With r2SCAN with HSE06 band edges, we obtain for Cd replacing Ag (CdAg) in low-temperature Ag7PS6 argyrodite (12b lattice site, (x, y, z) = (0.02, 0.35, 0.32), growth limit where this defect forms most easily) (remark: further charges may be stable) a defect formation energy at the valence band maximum (q = +1) of -0.70 eV and a defect formation energy at the valence band maximum (q = -1) of 3.04 eV.
Calculations on Sn4AuNi3La2 in P-4m2 with DFT-r2SCAN yield a Fermi-level density of states of 0.49 per eV per atom.
With DFT-r2SCAN, we obtain for Cu9Mg2Dy in P6_3/mmc an atomic volume of 14 Å³ per atom.
Calculations on CuPt2Ca2 in Immm with DFT-r2SCAN (remark: metallic, and in good metals electrons carry most of the heat) yield a Pugh ratio (K/G) of 2.45, a longitudinal wave velocity of 4.04 km/s, a transverse sound velocity of 2.08 km/s, a mean sound velocity v_m of 2.33 km/s, a Debye characteristic temperature of 254 K and a κ_ph,min of 0.61 W/(m K).
With r2SCAN+rVV10, we obtain for Cs6HBr2Cl3 in C2/m a calculated electronic band gap of 3.5 eV.
With DFT-r2SCAN, we obtain for RuNiMgGe in F-43m a Ni 3d PDOS at E_F (states/eV/Ni atom) of 0.59, a Ru 4d PDOS at E_F (states/eV/Ru atom) of 0.76, a Ge 4s PDOS at E_F (states/eV/Ge atom) of 0.021 and a Ge 4p PDOS at E_F (states/eV/Ge atom) of 0.26.
Calculations on PdClF2 in P1 with DFT-r2SCAN yield a net magnetization of 0.0 μB/atom.
Calculations on Pt8Sr3Ba in R3m with DFT-r2SCAN yield a mean interband ε″ (800–2500 nm) of 25.
With r2SCAN+rVV10, we obtain for Sr4SbPO in I4mm an atomic volume of 28 Å³ per atom.
Calculations on K3BeH5 in I4/mcm with DFT-HSE06 yield a calculated electronic band gap of 5.0 eV.
Calculations on Au2TeS in Cm with r2SCAN + SOC (remark: The undoped crystal's own electrons and holes change the coefficient by 10 μV/K or more up to 10²⁰ per cm³ at 300 K, up to 10²¹ at 600 K and up to 10²¹ at 900 K, and the second set's often at heavier doping and lower temperature too. Those values, of which some even have their sign reversed, hang on the overlap, and on giving electrons and holes the same relaxation time. r2SCAN can close a real gap. HSE06 gives these bands no gap) yield a Seebeck coeff. (intrinsic, 3rd most conductive direction, 300 K) of 47 μV/K, a Seebeck coeff. (intrinsic, 3rd most conductive direction, 600 K) of 49 μV/K and a Seebeck coeff. (intrinsic, 3rd most conductive direction, 900 K) of 36 μV/K.
Calculations on Sn2O(CN2) in Pccn with DFT-r2SCAN yield a Sn a-axis RMS displacement at 298 K of 0.119 Å, a root-mean-square displacement of tin atoms along b at 298 K of 0.118 Å, a square root of the c-axis mean-square displacement (MSD) of Sn at 298 K of 0.124 Å, a C a-axis RMS displacement at 298 K of 0.134 Å, a root-mean-square displacement of carbon atoms along b at 298 K of 0.104 Å and a square root of the c-axis mean-square displacement (MSD) of C at 298 K of 0.109 Å.